formula	symmetry	theory	CV at 50 K [J/(mol K)]	CV at 100 K [J/(mol K)]	CV at 200 K [J/(mol K)]	CV at 298 K [J/(mol K)]	CV at 600 K [J/(mol K)]	CV at 1000 K [J/(mol K)]
GaIr₂Ta₂Sb	No. 122	r2SCAN meta-GGA	40.2	98.4	133.8	142.2	147.6	148.8
SnCrLiS₄	No. 74	r2SCAN meta-GGA	24.5	72.8	133.0	153.3	168.7	172.2